We ran DFT (LDA) on inverse spinel NiFe2O4 (Imma) and found that its ΔE_f is -1.31 eV per atom. Experimentally, NiFe2O4 (Fd-3m) has a formation enthalpy of -1081.1 kJ/mol.
When In0.375Al0.625As/GaAs on GaAs(110) is calculated with HSE06 + spin-orbit coupling, the conduction band lineup (second layer measured from the first layer) is -0.051 eV, the valence band lineup (first layer measured from the second layer) is -0.134 eV, the calculated energy gap of the first layer is 1.489 eV and the calculated energy gap of the second layer is 1.304 eV.
When CaGaNbO5 (C2/c) is calculated with DFT (r2SCAN), the hole mass along an axis tilted 6° from [101] is 1.8 m_0, the hole mass along an axis tilted 12° from [10−1] is 3.6 m_0 and the hole effective mass along the b axis is 6.7 m_0.
We ran DFT (r2SCAN) on V5Mo4Re (No. 123) and found that its d_NN(V–Re) is 2.63 angstrom and its d_NN(V–Mo) is 2.64 angstrom.
We ran MACE-MPA-0+D3(BJ) (machine-learned potential) on Hf2PtS6 (No. 164) (+2% uniaxial strain along [11-20]) and found that its frequency of the lowest Γ-point optical mode (negative values denote imaginary frequencies) is 17.81 cm-1.
We ran PET-OMat-S (machine-learned potential) on BeZn3S4 (No. 121) and found that its mean atomic volume is 18.6 Å³/atom.
We ran hybrid DFT (HSE06) on a vanadium atom occupying an Al site in amorphous La20Al20O60 (mean over sites) (remark: this method failed its lab check; a learned potential made the glass) and found that its effective correlation energy U_eff at q = +1 is 1.14 eV and its effective correlation energy U_eff at q = 0 is 1.55 eV.
When K4PbGe3 (I-4) is calculated with DFT (r2SCAN), the ΔE_f is -0.29 eV per atom.
When BeCdSi2As4 (I-4) is calculated with DFT (r2SCAN) (remark: signs depend on the cell's orientation), the electronic part of the linear electro-optic coefficient r63 is 2.52 pm/V, the electronic part of the linear electro-optic coefficient r41 is 2.44 pm/V, the electronic part of the linear electro-optic coefficient r51 is 0.28 pm/V and the electronic part of the linear electro-optic coefficient r13 is 0.29 pm/V.
When Na2ZnGeO4 (Pc) is calculated with DFT (r2SCAN), the second-order elastic constant C46 is -0.9 GPa.
We ran DFT (r2SCAN) on Ca2MgO3 (P-3m1) and found that its cell length a is 3.257 angstrom, its c is 8.000 angstrom, its volumetric mass density is 3.445 g/cm^3 and its mean distance to the closest neighbouring atom is 2.284 angstrom.
We ran revTPSS on Ag4Au3 (No. 71) and found that its mean atomic volume is 16.7 Å³/atom.
When Ba2Zn2As2O (No. 12) is calculated with DFT (r2SCAN), the largest phonon frequency in the Brillouin zone is 458 cm-1, the highest Γ-point LO phonon wavenumber is 458 cm-1, the average phonon frequency is 147 cm-1, the θ_D (from mean phonon frequency) is 281 K, the maximum phonon gap is 95 cm-1 and the E_ZPE is 27.2 meV per atom.
When ordered TlSe0.5S0.5 (No. 69) (temperature: 600, bands: hse06, carriers: holes, doping: 19) is calculated with perturbation theory (r2SCAN), the optical dielectric constant (AMSET input) is 9.5.
When the (110) surface of LiPtAl2 (Fm-3m) is calculated with DFT (r2SCAN), the surface energy γ is 1.28 J m-2.
We ran DFT (r2SCAN) on strontium hexafluoroarsenate (No. 221) and found that its effective mass of electrons is 0.84 m_0.
When W3MoSe4S4 (No. 187) is calculated with r2SCAN+rVV10, the compression modulus is 56 GPa.
When BaCaZn17 (No. 160) is calculated with DFT (r2SCAN), the EFG V_zz (Ca) is -0.12 ×10²¹ V/m², the asymmetry parameter of the electric field gradient at Ca is 0.00, the magnitude of e²qQ/h at the Ca site is 0.118 MHz and the highest nuclear quadrupole resonance frequency of calcium is 0.025 MHz.
When the Ti5Si(10-10) surface (No. 155) (5.7 Å film) is calculated with hybrid DFT (HSE06), the WF is 3.27 eV.
When ScTiCu4GaAl (P4/mmm) is calculated with DFT-PBEsol, the frequency of the lowest Γ-point optical mode (negative values denote imaginary frequencies) is 63.12 cm-1, the phonon-limited basal-plane resistivity at 300 K is 15.93 μΩ cm, the phonon contribution to the c-axis resistivity at 300 K is 15.99 μΩ cm, the electron-phonon coupling strength λ is 0.230 and the mean free path of electrons at 300 K is 10.64 nm.
When B2 potassium bromide (at 300 K) is calculated with r2SCAN+rVV10, the median MFP of heat-carrying phonons is 5.9 nm, the median heat-carrier speed is 1.9 km s⁻¹ and the median lifetime of the phonons responsible for heat conduction is 3.1 ps.
When the orthorhombic VB(010)/hexagonal Pd2Si(10-10) interface is calculated with r2SCAN+rVV10, the work of separation (WoS) is 4.27 J m-2, the closest atomic contact across the interface is 2.14 angstrom and the contact potential difference Φ(film) − Φ(substrate) is -0.87 eV.
When Zr2N2Te (No. 71) (+3% biaxial strain in the (001) plane, other dimensions held) is calculated with DFT (r2SCAN), the median optical transition energy is 4.069 eV, the strain energy per atom is 31.48 meV per atom and the ⟨σ_∥⟩ (tension positive) is 8.219 GPa.
When ordered SnTe0.25S0.75 (No. 6) is calculated with r2SCAN+rVV10, the bulk/shear modulus ratio is 1.51, the P-wave velocity V_P is 3.27 km s⁻¹, the transverse speed of sound is 1.94 km s⁻¹, the average sound speed v_avg is 2.15 km s⁻¹, the Debye temperature θ_D is 214 K and the κ_min is 0.44 W/m-K.
We ran hybrid DFT (HSE06) on NiHfF6 (No. 225) and found that its max abs(m) in Ni atomic spheres is 1.78 Bohr magnetons.
When Ti2VPt9 (No. 123) is calculated with r2SCAN + spin-orbit coupling, the orbital moment μ_L of V for spins parallel to the a axis is 0.009 Bohr magnetons.
We ran DFT (r2SCAN) on HfTiSe4 (C2/m) and found that its non-SOC r2SCAN band gap is 0.06 eV.
When ScCr2Ga4 (No. 139) is calculated with DFT (r2SCAN), the compression modulus is 90 GPa.
When amorphous Ge44Si26Se30 is calculated with r2SCAN+rVV10 (remark: a learned potential made the glass; this method failed its lab check; its conductivities tend to be low), the Allen-Feldman thermal conductivity at 600 K is 0.262 W/m-K.
When Ra on Sr's site in Ra2SrSe3 (P-3m1) (in the growth that favours it most) is calculated with r2SCAN+rVV10 with HSE06 band edges, the E_form (E_F at midgap) is 0.04 eV.
When Na3Li3Fe2F12 (Ia-3d) is calculated with r2SCAN, quasi-harmonic to first order, the average linear CTE at 300 K (r2SCAN) is 29.0 ppm/°C, the Grüneisen γ (300 K, r²SCAN) is 1.31 and the constant-volume thermal pressure coefficient at 300 K from the r2SCAN functional is 3.85 MPa/K.
When CoPt2Se6 (No. 12) is calculated with r2SCAN+rVV10, the unscreened free-electron (Drude) plasma energy is 2.20 eV, the lowest unscreened intraband plasma energy over electric-field directions is 1.49 eV, the ħω of the lowest plasmon is 20.91 eV, the solar absorptance of an opaque sample is 56 %, the fraction of daylight transmitted by a 10-nm-thick film is 26 % and the hyperbolic spectral bandwidth Δ(ħω) is 0.00 eV.